formula, space group, method, result
Ca3CuN2O, P4/mmm, DFT-r2SCAN, unit cell volume (7 atoms) 104.0 Å³
RhBi₃, No. 62, r²SCAN+rVV10, unit cell volume 431.0 Å³; number of formula units Z 4; volume per atom 26.94 Å³
K₂ZrCl₂I₄, No. 12, r²SCAN+D3(BJ)-ATM, unit cell volume 658.2 Å³; number of formula units Z 2
Cs₂HgIn₂Cl₆, No. 2, r²SCAN+rVV10, unit cell volume (11 atoms) 418.3 Å³; volume per atom 38.03 Å³
Ga3AlNAs3, Amm2, DFT-HSE06, unit cell volume (16 atoms) 315.6 Å³
ordered Hg₀.₇₅Zn₀.₂₅Se, No. 160, SevenNet-0 (machine-learned potential), unit cell volume (hexagonal axes) 695.0 Å³; number of atoms in the cell 24
CrSe2, C2/m, DFT-r2SCAN, unit cell volume (Z = 2) 131.6 Å³
HfPdSi, No. 62, DFT-r2SCAN, unit cell volume 192.2 Å³; number of atoms in the cell 12